r²SCAN+U run on ludwigite (Mg2FeO2(BO3)) finished: largest atomic magnetic moment = 3.98 μ_B, net magnetization = 0.00 T, lowest energy among non-FM spin configurations, referenced to FM = -8 meV per magnetic atom
r²SCAN+SOC run on RhAsP in P2_1/c (remark: The undoped crystal's own electrons and holes change the coefficient by 10 μV/K or more up to 10¹⁸ per cm³ at 600 K and up to 10¹⁹ at 900 K, and the second set's often at heavier doping and lower temperature too. Those values hang on the gap, and on giving electrons and holes the same relaxation time. r2SCAN usually makes a gap too narrow. HSE06 gives these bands a gap of 0.87 eV) finished: undoped electrical conductivity over relaxation time along the best-conducting direction at 300 K = 6.2e-05 ×10¹⁸ per Ω m s, undoped electrical conductivity over relaxation time along the best-conducting direction at 600 K = 0.070 ×10¹⁸ per Ω m s, undoped electrical conductivity over relaxation time along the best-conducting direction at 900 K = 0.89 ×10¹⁸ per Ω m s, undoped σ/τ along the second-best conducting axis at 300 K = 5.1e-05 ×10¹⁸ per Ω m s, undoped σ/τ along the second-best conducting axis at 600 K = 0.059 ×10¹⁸ per Ω m s, undoped σ/τ along the second-best conducting axis at 900 K = 0.75 ×10¹⁸ per Ω m s
r2SCAN run on Zn2NCl in Pna21 finished: net spin moment = 0.0 Bohr magnetons per atom
r²SCAN+rVV10 run on a-Al–Hf–O (21.8 at.% Al, 15.2 at.% Hf and 63 at.% O) (remark: a learned potential made the glass; this method failed its lab check; its conductivities tend to be low) finished: thermal conductivity at 600 K from Allen-Feldman theory = 1.20 W/(m K)
r2SCAN run on InAl4P4Sb in R3m finished: E_f = -0.5 eV atom⁻¹
r²SCAN+rVV10 run on MnSbS2Br in C2/m finished: mean energy of the filled sulfur 3p states measured from the valence band edge = -3.32 eV, Br 4p PDOS per atom integrated over occupied states = 5.6, mean energy of the filled bromine 4p states measured from the valence band edge = -2.84 eV
HSE06 run on GaP, nitrogen substitutional on phosphorus adjacent to a cadmium substitutional on gallium finished: E_b (> 0 is attractive) for Cd(Ga)′ + N(P)× → (Cd(Ga)–N(P))′ = 0.45 eV
r2SCAN run on Ca2ZnP in Amm2 finished: ε_1 at 633 nm = 13, ε″(633 nm) = 8.7
r²SCAN+rVV10 run on RbMo3Te3 in P6_3/m finished: absolute value of eQV_zz/h at the molybdenum nucleus = 3.67 MHz, highest Mo NQR frequency = 1.06 MHz, electric field gradient (EFG) V_zz at tellurium nuclei = -18.2 ×10²¹ V/m², electric field gradient asymmetry η at the tellurium nucleus = 0.75
r²SCAN+U run on jimboite (Mn3(BO3)2), calculated at 600 K finished: upper cut-off frequency enclosing 50% of the integrated spectral thermal conductivity κ(ω) = 73 cm⁻¹, upper cut-off frequency enclosing 90% of the integrated spectral thermal conductivity κ(ω) = 287 cm⁻¹
PET-OMat-S (machine-learned potential) run on SiGe4C in P3m1, at 6 gigapascals finished: minimum optical phonon frequency ω_min at the Γ point (imaginary modes negative) = 56.31 cm⁻¹
r2SCAN run on Mg2Ag3Ga8 in C2/m finished: C_abs/V of a small sphere in water (400–700 nm) = 8.9 μm²/μm³, C_abs/V of a small sphere in water (700–1350 nm) = 2.6 μm²/μm³
r2SCAN run on Y3MnGa12 in P4/mmm finished: elastic constant C11 = 120 GPa, elastic constant C12 = 48.0 GPa, elastic constant C13 = 51.0 GPa, elastic constant C33 = 102 GPa, elastic constant C44 = 40.8 GPa, elastic constant C66 = 32.1 GPa
PBEsol run on Sc7Ge2Te2 in Imm2, neutral native germanium interstitial, pure-element reservoirs, 33-atom supercell finished: ΔE_f = -0.1 eV
HSE06 run on C2H4LiO5P in P2_1/c, (021) slab, top layer H, then half a layer of H, LiO and 2 O, from the bulk band edges finished: E_vac − E_CBM = 0.8 eV
PBEsol+D3(BJ) run on AuPO4 in C2/c (remark: doubtful) finished: orientationally averaged effective hole mass (harmonic average) = 2.350 mₑ
r2SCAN run on Mg3Rh4Sn in P4/mmm finished: density of states at the Fermi level with spin-orbit coupling = 0.33 per eV per atom
r2SCAN run on NbRuGa in P-62m finished: (ρλ)_max (worst transport axis) = 34.0 ×10⁻¹⁶ Ω m²
HSE06+SOC run on In0.625Al0.375As0.5625P0.4375/CdSTe (Te content 12.5%) interface on InP(110) finished: barrier height for holes going from In0.625Al0.375As0.5625P0.4375 to CdS0.875Te0.125 = 0.651 eV, calculated band gap E_g of In0.625Al0.375As0.5625P0.4375 = 1.47 eV, calculated band gap E_g of CdS0.875Te0.125 = 1.64 eV
r²SCAN+rVV10 run on Li2HgGa2Cl6 in P-1 finished: energy separation between the two highest valence bands = 0.91 eV
PBEsol run on MgZr3 in Fmmm finished: average volume per atom = 22 Å^3/atom
r²SCAN-L run on HfZn5 in Cmmm finished: average volume per atom = 16 Å^3/atom
r2SCAN run on BaCrN2 in Cmce finished: minimum chromium–nitrogen bond distance d_min = 1.78 Å, minimum barium–nitrogen bond distance d_min = 2.77 Å
r²SCAN+rVV10 run on Ir (001)/AlN (11−20) stack (remark: this method failed its lab check) finished: work of separation W_sep = 3.09 J m-2, work of adhesion W_ad (at most 2γ_metal) = 3.09 J m-2, wetting angle θ = 97 degrees
r2SCAN run on MnP-type PdSi in Pnma, (011) slab, top layer Si, then Pd finished: E_surf = 1.2 J m-2
r2SCAN run on Mn3FeSi4 in R3, (11-20) slab, top layer half a layer of Si, then Si and FeSi finished: WF = 4.8 eV
r²SCAN+rVV10 run on Tl2SeS in P4/mbm, temperature: 300 finished: lattice contribution to the thermal conductivity at 300 K, maximized over direction (Boltzmann equation, r2SCAN functional) = 1.01 W/(m K), Tr(κ_L)/3 of the isotopically pure material at 300 K (BTE, r2SCAN functional) = 0.56 W/(m K), fractional four-phonon contribution to the inverse lifetime of heat-carrying phonons at 300 K from Boltzmann transport theory at the r2SCAN level = 35.4 %, cutoff MFP giving half of the total lattice thermal conductivity at 300 K by the BTE with the r2SCAN meta-GGA = 3.0 nm, BTE-calculated LTC along the a axis at 300 K using r2SCAN = 0.34 W/(m K), r2SCAN lattice thermal conductivity κ_L in the b direction at 300 K from the phonon Boltzmann equation = 0.34 W/(m K)
r2SCAN run on Ti13S24 in P-1, (001) slab, top layer S (out of 4 S), then half a layer of Ti, 3 S (out of 4 S), 2 Ti, 4 S, 2 Ti, 4 S and 3 Ti finished: WF = 5.4 eV
r2SCAN run on Na2CaPbO4 in P2/m finished: calculated E_g = 1.6 eV
r2SCAN run on Y6Mg5Bi in Immm finished: minimum yttrium–magnesium bond distance d_min = 3.19 Å, minimum yttrium–bismuth bond distance d_min = 3.30 Å
HSE06 run on ScO2 in C2/m finished: calculated smallest valence-to-conduction band separation at the same k-point = 5.40 eV, crystallographic density D_x = 4.06 g cm⁻³, energy above the lowest-energy combination of other phases = 106 meV atom⁻¹
HISS run on LaPtGeSi in P2_1/m, aluminum substitutional on germanium, 1/8 substitution finished: density of states within about 0.4 eV of the Fermi energy = 0.287 states/eV per atom